First-principles data

ZrCuSiAs-type LaZnAsO, O_As defect
functional: r2SCAN with HSE06 band edges
transition level above valence band (+1/-1): 0.78 eV
transition level below conduction band (+1/-1): 0.53 eV

NaLiMnI3Br [P1, No. 1]
functional: vdW-DF-C09
remark: doubtful: it includes the strain energy of another functional's geometry
energy of mixing from NaLiMnI4 and NaLiMnBr4 in the I-4 structure: 1.669 meV/atom